Simulation summary

r2SCAN meta-GGA run on Li4Y3BiSe8 (R-3m) finished: square root of the per-axis mean-square displacement (MSD) of Li at 298 K = 0.211 angstrom, square root of the per-axis mean-square displacement (MSD) of Y at 298 K = 0.098 angstrom, square root of the per-axis mean-square displacement (MSD) of Bi at 298 K = 0.103 angstrom, square root of the per-axis mean-square displacement (MSD) of Se at 298 K = 0.099 angstrom
r2SCAN meta-GGA run on BaSrAg2 (Amm2), (100) surface, ending in BaAg over SrAg finished: E_vac − EF = 2.4 eV
r2SCAN+rVV10 run on AlBr6Tl3 (Cmc21) finished: mean net atomic charge of Tl from Bader analysis = 0.68 e, mean net atomic charge of Al from Bader analysis = 2.36 e, mean net atomic charge of Br from Bader analysis = -0.74 e
r2SCAN meta-GGA run on Al3Ru4Ti (I4/mmm) finished: λ at the reflectance dip = 600 nm, R at the reflectance dip = 37 %